Calculated properties

Q: What does PET-MAD-S 1.6 (machine-learned potential) give for ZrCu2S3 (space group Cm)?
A: The cell volume (Z = 2) is 212.2 Å³.

Task: estimate the DFT-HSE06 result for Co4Zr3Ge4 (space group Immm).
Answer: cell volume 321.7 Å³, number of formula units Z 2 and volume per atom 14.62 Å³

Q: What does LAK give for YRbSTe (space group R3m)?
A: The cell volume (hexagonal axes) is 395.2 Å³ and the number of formula units Z is 3.

Task: estimate the MACE-MPA-0 (machine-learned potential) result for ordered Sn0.125Si0.875C (space group R3m).
Answer: cell volume (hexagonal axes, 48 atoms) 538.1 Å³

Task: estimate the DFT-r2SCAN result for Ag2ZnZr (space group I-4m2).
Answer: cell volume 139.8 Å³, number of formula units Z 2 and volume per atom 17.47 Å³

Task: estimate the DFT-HSE06 result for tantalum carbide (TaC) (space group Cmcm).
Answer: cell volume 97.18 Å³ and number of atoms in the cell 8

Q: What does PBE+D3(BJ) give for kochkarite (Bi4PbTe7)?
A: The cell volume (12 atoms) is 403.2 Å³.

Task: estimate the DFT-HSE06 result for Sr4TeSe3 (space group I4/mmm).
Answer: cell volume 1042 Å³, number of formula units Z 4 and volume per atom 32.56 Å³

Task: estimate the DFT-PBEsol result for Mg3Zn2O5 (space group C2/m).
Answer: cell volume 189.8 Å³, number of atoms in the cell 20 and volume per atom 9.492 Å³

Q: What does DFT-PBE give for Ni2CoFe2Mn (space group P2/m)?
A: The cell volume (Z = 1) is 70.14 Å³.

Q: What does DFT (LDA) give for Al2Ga3N3As2 (space group R3m)?
A: The cell volume (hexagonal axes, 30 atoms) is 441.0 Å³ and the volume per atom is 14.70 Å³.

Task: estimate the r2SCAN+rVV10 result for Ta3Sn (space group Pm-3n).
Answer: cell volume (Z = 2) 146.9 Å³ and volume per atom 18.36 Å³

Task: estimate the DFT-r2SCAN result for CrFeNi2 (space group I-4m2).
Answer: cell volume 91.44 Å³ and number of formula units Z 2

Task: estimate the DFT-PBEsol result for titanium dioxide (TiO2) (space group C2221).
Answer: cell volume (24 atoms) 582.1 Å³

Task: estimate the DFT-r2SCAN result for In3AgAu2Ca3 (space group P-62m).
Answer: cell volume (9 atoms) 214.1 Å³

Task: estimate the DFT-PBEsol result for InAuTe4 (space group C2/m).
Answer: cell volume 330.3 Å³ and number of atoms in the cell 12

Q: What does DFT-PBEsol give for Ni7Al2Ge2 (space group P-6m2)?
A: The cell volume is 131.4 Å³ and the number of formula units Z is 1.

Task: estimate the HISS+SOC result for YFeRuAsP (space group C2).
Answer: cell volume 151.9 Å³ and number of atoms in the cell 10

Task: estimate the r2SCAN+D4 result for SbNH3Cl7 (space group R3).
Answer: cell volume (hexagonal axes) 736.9 Å³ and number of formula units Z 3

Task: estimate the DFT (LDA) result for GaIn3PAs3 (space group Amm2).
Answer: cell volume (16 atoms) 409.0 Å³

Q: What does r2SCAN+rVV10 give for TlBS3 (space group P21/c)?
A: The cell volume is 422.4 Å³ and the number of atoms in the cell is 20.

Q: What does DFT-r2SCAN give for Ru3FeO8 (space group Immm)?
A: The cell volume is 250.8 Å³ and the number of formula units Z is 2.

Q: What does HSE03 give for Mn2FeSn (space group F-43m)?
A: The cell volume (Z = 4) is 272.6 Å³.

Q: What does DFT-r2SCAN give for Cd2LuCsTe4 (space group P3m1)?
A: The cell volume is 296.6 Å³ and the number of formula units Z is 1.

Task: estimate the HISS result for Hf8C4N (space group R-3m).
Answer: cell volume (hexagonal axes) 582.4 Å³, number of atoms in the cell 39 and volume per atom 14.93 Å³

Q: What does r2SCAN+rVV10 give for CsNaHgS2 (space group Cmme)?
A: The cell volume is 590.6 Å³ and the number of formula units Z is 4.

Q: What does GFN1-xTB (tight binding) give for Ga2In5P7 (space group R3m)?
A: The cell volume (hexagonal axes, 42 atoms) is 1058 Å³ and the volume per atom is 25.19 Å³.

Q: What does optB88-vdW give for ZrSeS4 (space group P2/m)?
A: The cell volume is 134.0 Å³ and the number of formula units Z is 1.

Q: What does SevenNet-l3i5 (machine-learned potential) give for ordered Mg0.8Zn0.2Se (space group I4/m)?
A: The cell volume is 412.4 Å³ and the number of atoms in the cell is 20.

Q: What does DFT-r2SCAN give for Fe3Co8Ga5 (space group R-3m)?
A: The cell volume (hexagonal axes, 48 atoms) is 553.0 Å³.

Task: estimate the DFT-r2SCAN result for LiMnH3 (space group R3c).
Answer: cell volume (hexagonal axes, Z = 6) 262.5 Å³

Task: estimate the PET-OMAD-S (machine-learned potential) result for Pb4SSeTe2 (space group Cm).
Answer: cell volume 481.9 Å³, number of atoms in the cell 16 and volume per atom 30.12 Å³